Calculated properties

We ran r2SCAN on AgAuGa2Te8 (P-1, #2) and found that its conventional cell volume (12 atoms) is 332.9 Å³.